Simulation summary

compound  symmetry  case  method  remark  result
rhombohedral Hf$_{2}$Ta$_{3}$Pt  R$\bar{3}$m  -  r²SCAN+SOC  -  density of states within about 0.2 eV of the Fermi level 0.683 states/eV per atom
tetragonal Sc$_{3}$MgRu$_{2}$  P4/mmm  -  DFT (r2SCAN)  -  vibrational free energy (50 K) 34 meV/atom; vibrational free energy (100 K) 31 meV/atom; vibrational free energy (200 K) 15 meV/atom; vibrational free energy (298 K) -11 meV/atom; vibrational free energy (600 K) -135 meV/atom; vibrational free energy (1000 K) -358 meV/atom
cubic Ni$_{2}$FeO$_{4}$  Fd$\bar{3}$m  -  r²SCAN+U  -  permittivity at 633 nm (ε1) 3.4; permittivity at 633 nm (ε2) 2.6
Mn2CrSe3S  Cm  at 600 K  DFT (r2SCAN)  -  frequency below which heat is carried in 100 nm grains (50%) 57 cm-1; frequency below which heat is carried in 100 nm grains (90%) 125 cm-1
orthorhombic BeNiAl$_{3}$BO$_{8}$  Pmc2$_{1}$  -  r²SCAN+U  -  shear modulus 142 GPa; Young's modulus 351 GPa
orthorhombic HfNb$_{2}$Sb  Cmcm  -  DFT (r2SCAN)  -  interband ε2 (0.5 eV) 73; interband ε2 (0.75 eV) 46; interband ε2 (1 eV) 37; interband ε2 (1.25 eV) 32; interband ε2 (1.5 eV) 28; interband ε2 (2 eV) 21
Nb3CrMn2  P4/mmm  -  DFT (r2SCAN)  -  field gradient Vzz (Cr) 1.42 ×10²¹ V/m²; field gradient's asymmetry (Cr) 0.00; quadrupole coupling size (Cr) 5.15 MHz; highest NQR line (Cr) 2.58 MHz; field gradient Vzz (Mn) -0.63 ×10²¹ V/m²; field gradient's asymmetry (Mn) 0.00
orthorhombic RuO(NO$_{3}$)$_{2}$  Cmcm  -  r²SCAN+rVV10  -  largest atomic moment 0.78 μB; magnetisation 0.00 T; lead of parallel spins over the best other order -79 meV per magnetic atom
Zr$_{2.5}$Sc$_{2.5}$Si$_{3}$  P6$_{3}$/mcm  random-alloy phase  DFT (r2SCAN)  -  volume 19.4 Å³/atom
monoclinic Ba$_{4}$SrAu$_{4}$  C2/m  -  DFT (r2SCAN)  -  states at the Fermi level 0.69 per eV per atom
tetragonal ZrPt$_{8}$  I4/mmm  -  r²SCAN+SOC  -  formation energy -0.51 eV/atom
Ir(001) on ZrO2(−111) (baddeleyite structure)  -  -  r²SCAN+rVV10  this method failed a lab check: a work of adhesion's change between two substrates  work of separation 1.67 J/m²; work of adhesion (at most twice the metal's surface energy) 1.67 J/m²; contact angle 122 degrees
PdB  Cmcm  -  DFT-PBEsol  -  calculated band gap 0.00 eV
Ta4CoGe  Cmme  -  DFT (r2SCAN)  -  density 14.71 g/cm³; energy above competing phases 59 meV/atom; cohesive energy 7.02 eV/atom; states at Fermi level 0.65 per eV per atom
hexagonal Ti$_{3}$Ir$_{2}$Sn$_{3}$  P$\bar{6}$2m  -  DFT (r2SCAN)  -  states at Fermi level with spin-orbit coupling 0.58 per eV per atom
β-Al0.5Ga1.5O3/β-Al1.5Ga0.5O3 on β-Al1.5Ga0.5O3(010)  -  -  a dielectric-dependent hybrid + SOC  this method failed a lab check: barrier for holes  hole barrier from the first layer into the second 0.240 eV